First-principles data

Crystal	Theory	Density of states at the Fermi level with spin-orbit coupling [per eV per atom]
CaCu5-type ThNi5	r2SCAN	0.78